First-principles data

Mn3Ga2Cl8 (C2/m) was studied in HSE06, where its calculated band gap equals 4.37 eV.
B2 RuGa was studied in optB86b-vdW, where its net magnetic moment equals 0.00 μB/atom.
Within r2SCAN+rVV10, monoclinic CuF2·2H2O (#12) is found to have a formation energy of -1.35 eV/atom. As measured, CuF2·2H2O (C2/m) has a formation enthalpy of -1148 kJ/mol for CuF2(H2O)2, or -1.322 eV/atom (298 K).
Within r2SCAN, tetragonal Sc3Co2Pt (#123) is found to have a bulk modulus of 117 GPa.
Cs3B6H12Se4Br (P63mc) was studied in r2SCAN with HSE06 band edges (remark: only lower bounds), where its p type limit above valence band equals 1.09 eV and its n type limit below conduction band equals 2.99 eV.
the 2D heterostructure MoTe2/ZnPS3 was studied in r2SCAN+rVV10, where its binding energy equals 15.3 meV/Å² and its spacing equals 3.69 Å.
Ga3Al2BAs6 (P3m1) was studied in LDA, where its volume equals 20.9 Å³/atom.
NZP-type CsHf2(PO4)3 was studied in r2SCAN (remark: without LO-TO splitting), where its highest zone-center phonon frequency equals 1227 cm-1.
Within r2SCAN, Ca4RhPt (C2/c) is found to have a permittivity at 633 nm (ε1) of -4.3 and a permittivity at 633 nm (ε2) of 12.
Within r2SCAN+U, trigonal NiRhF6 (#149) is found to have a formation energy of -1.94 eV/atom.
Within r2SCAN+rVV10, tetragonal Sr2Ag3InSb4 (#115) is found to have an interband ε2 (3 eV) of 15 and an interband ε2 (5 eV) of 5.9.
Within r2SCAN shifted to the HSE06 gap, orthorhombic Ag5PS4Cl2 (#38) is found to have a refractive index at long wavelengths of 2.34, an electronic permittivity of 5.49, a refractive index at 589 nm of 2.47, a birefringence at long wavelengths of 0.071, a birefringence at 589 nm of 0.102 and a Abbe number of 13.